Computed values

HSE06 with spin–orbit coupling run on In₂Te₅(I) finished: intrinsic Seebeck coefficient along the direction of highest electrical conductivity at 600 K = -310 uV/K, intrinsic Seebeck coefficient along the direction of highest electrical conductivity at 900 K = -275 uV/K, intrinsic Seebeck coefficient along the least conductive principal axis at 600 K = -583 uV/K, intrinsic Seebeck coefficient along the least conductive principal axis at 900 K = -434 uV/K
r2SCAN run on ordered Cd₀.₈Zn₀.₂S (space group R3m, no. 160), at 300 K finished: phonon thermal conductivity along the a axis = 7.7 W/m·K, lattice thermal conductivity along the b axis = 7.7 W/m·K, κL along c = 6.6 W/m·K
r2SCAN run on BaCu4Ag (space group Cmmm) finished: shear modulus G = 23 GPa, Young modulus = 62 GPa
PET-OMat-S (machine-learned potential) run on NiCoPt₆Fe₄ (space group P4/mmm, no. 123), 1 + 1 superlattice finished: K0 = 174 GPa